Task: estimate the HSE06+D3 result for kesterite Ag2ZnSiS4.
Answer: volume of the unit cell (16 atoms) 322.4 Å³ and volume per atom 20.15 Å³

Q: What does SevenNet-0 (machine-learned potential) give for YAuP2 (I-4m2)?
A: The conventional cell volume (Z = 2) is 160.6 Å³.

Task: estimate the PET-OMat-S (machine-learned potential) result for Nb5CN4 (I4/m).
Answer: unit cell volume 223.4 Å³, number of atoms in the cell 20 and volume per atom 11.17 Å³

Q: What does SevenNet-l3i5 (machine-learned potential) give for SnGe5N8 (R-3m)?
A: The conventional cell volume (hexagonal axes) is 456.7 Å³ and the number of formula units Z is 3.

Q: What does r²SCAN give for RaSr2OsO6(O2) (P2/m)?
A: The unit cell volume (12 atoms) is 169.7 Å³.

Q: What does SevenNet-l3i5+D3(BJ) (machine-learned potential) give for YAlN2 (C2/m)?
A: The unit cell volume is 281.2 Å³ and the number of formula units Z is 6.

Task: estimate the r²SCAN result for Zn2In2Se3S (P4/mmm).
Answer: unit cell volume 169.6 Å³, number of atoms in the cell 8 and volume per atom 21.20 Å³

Q: What does MACE-MPA-0+D3(BJ) (machine-learned potential) give for ordered Hf0.5Ti0.5S2 (P-3m1)?
A: The unit cell volume is 121.6 Å³ and the number of atoms in the cell is 6.

Q: What does PET-OMat-S (machine-learned potential) give for Hg3ZnSe4 (R3m)?
A: The unit-cell volume (hexagonal axes) is 695.1 Å³ and the number of formula units Z is 3.

Task: estimate the r2SCAN+U result for SrTi3O4 (P2_1/m).
Answer: unit-cell volume 207.0 Å³, number of formula units Z 2 and volume per atom 12.94 Å³

Q: What does PBEsol give for HgZn3TeS3 (Cm)?
A: The unit cell volume (16 atoms) is 363.3 Å³.

Q: What does r²SCAN give for TiHfCN (I-4m2)?
A: The volume of the unit cell (Z = 4) is 176.4 Å³.

Q: What does LDA give for CoInSn (F-43m)?
A: The conventional cell volume is 219.0 Å³, the number of atoms in the cell is 12 and the volume per atom is 18.25 Å³.

Task: estimate the PET-OMAD-S (machine-learned potential) result for ZnTlGaO4 (R3m).
Answer: unit cell volume (hexagonal axes) 257.3 Å³ and number of formula units Z 3

Q: What does PET-OMat-S (machine-learned potential) give for Zr2Pt2GaSb (I-42d)?
A: The unit cell volume is 503.8 Å³ and the number of formula units Z is 4.

Task: estimate the rev-vdW-DF2 result for TiS5 (Cmcm).
Answer: cell volume V (Z = 4) 481.8 Å³ and volume per atom 20.08 Å³

Task: estimate the r²SCAN result for Cs3NO4 (P-43m).
Answer: volume of the conventional unit cell 177.1 Å³ and number of formula units Z 1

Task: estimate the r2SCAN+U result for Ni2IrO5 (C2/c).
Answer: volume of the unit cell 329.0 Å³ and number of atoms in the cell 32

Task: estimate the WC result for GaAl2As3 (P3m1).
Answer: unit cell volume 137.8 Å³ and number of atoms in the cell 6

Task: estimate the MS2 result for Ti (Im-3m).
Answer: volume of the conventional unit cell (2 atoms) 34.31 Å³

Task: estimate the r²SCAN result for NaSc2O3 (P-3m1).
Answer: unit cell volume (6 atoms) 68.58 Å³ and volume per atom 11.43 Å³

Task: estimate the WC result for MgZr2Au (P4mm).
Answer: cell volume (4 atoms) 82.19 Å³

Task: estimate the r²SCAN result for B6C (R-3m).
Answer: unit cell volume (hexagonal axes, 42 atoms) 324.9 Å³

Task: estimate the r²SCAN result for L12 DyAl3.
Answer: unit cell volume (Z = 1) 75.85 Å³

Q: What does PBE give for AuB3O6 (C2)?
A: The conventional cell volume is 248.9 Å³ and the number of atoms in the cell is 20.

Task: estimate the r²SCAN result for CuMgInTe3 (P-4).
Answer: unit cell volume 755.3 Å³ and number of atoms in the cell 24

Q: What does r2SCAN+rVV10 give for K2Mo3O10 (C2/c)?
A: The cell volume V (60 atoms) is 940.2 Å³ and the volume per atom is 15.67 Å³.

Task: estimate the PBEsol result for LiCuAl2Se2S2 (C2).
Answer: volume of the conventional unit cell (16 atoms) 325.9 Å³

Q: What does r²SCAN give for Mn3C2 (R-3c)?
A: The conventional cell volume (hexagonal axes) is 286.2 Å³ and the number of atoms in the cell is 30.

Q: What does PBEsol give for MgLa2Ni2 (P4/mbm)?
A: The cell volume is 216.7 Å³, the number of formula units Z is 2 and the volume per atom is 21.67 Å³.

Task: estimate the LAK result for ordered Sc0.5In0.5N (P4/mmm).
Answer: cell volume V (4 atoms) 49.52 Å³

Q: What does PBEsol give for AlB2-type TiB2 (P6/mmm)?
A: The cell volume V is 25.15 Å³, the number of formula units Z is 1 and the volume per atom is 8.382 Å³.